formula & space group & functional & 2p-projected electron count per B site in the occupied bands & occupied B 2p band centre relative to E$_F$ [eV] \\
\hline
Ta$_2$Ru$_5$AlB$_2$ (tantalum ruthenium aluminum boride) & P4/mbm, no. 127 & DFT-r2SCAN & 2.4 & -4.52 \\